DFT results

Formula & Space group & Functional & Result \\
\hline
rhombohedral ordered AlAs$_{0.25}$Sb$_{0.75}$ & R3m, #160 & LDA & unit-cell volume (hexagonal axes) 1288 Å³; number of atoms in the cell 48 \\
cubic Na$_{3}$AsSe$_{3}$ & P2$_{1}$3, #198 & PET-OMAD-S (machine-learned potential) & unit-cell volume 687.6 Å³; number of atoms in the cell 28; volume per atom 24.56 Å³ \\
tetragonal Li$_{5}$AgIn$_{4}$Al$_{2}$Te$_{12}$ & I$\bar{4}$, #82 & r2SCAN & unit-cell volume 1554 Å³; number of formula units Z 2; volume per atom 32.37 Å³ \\
Y2NO & C2/m & SevenNet-0 (machine-learned potential) & unit-cell volume 115.6 Å³; number of formula units Z 2; volume per atom 14.45 Å³ \\
rhombohedral ordered Sn$_{0.5}$Ge$_{0.5}$ & R$\bar{3}$m, #166 & MACE-MPA-0 (machine-learned potential) & unit-cell volume (hexagonal axes) 347.0 Å³; number of atoms in the cell 12; volume per atom 28.92 Å³ \\
ZrIrAuAl & F-43m & LDA & unit-cell volume 263.5 Å³; number of atoms in the cell 16 \\
tetragonal Sc$_{2}$Zn$_{2}$AsSbO$_{2}$ & P4mm, #99 & r2SCAN+rVV10 & unit-cell volume (Z = 1) 131.1 Å³; volume per atom 16.39 Å³ \\
TiGe2O6 & C2 & PBE & unit-cell volume 288.1 Å³; number of formula units Z 2 \\